Calculated properties

PdAuGa4 (#123)
functional: DFT-r2SCAN
mean atomic volume: 18.0 Å^3/atom

a-Hf0.46Ti0.29Al0.14Si0.11Ox
functional: r²SCAN with HSE06's shift
remark: a learned potential made the glass
calculated Tauc gap energy ET: 4.262 eV
refractive index at a wavelength of 633 nm: 2.071

α-Al(110)/cubic Li2S(111) interface
functional: r²SCAN+rVV10 with HSE06 band edges
remark: this method failed a lab check: a barrier's change between two metals on one substrate
Schottky barrier to the conduction band: 1.99 eV
Schottky barrier to the valence band: 2.34 eV

La2B4O9 (#2)
functional: DFT-r2SCAN
electron density-of-states effective mass: 18 m_e
300 K effective density of conduction-band states NC: 2e+21 cm^-3
gap to the next-higher conduction band: 0.01 eV
hole effective mass: 8.6 m_e
hole density-of-states effective mass: 11 m_e
effective density of states in the valence band at room temperature: 9.4e+20 cm^-3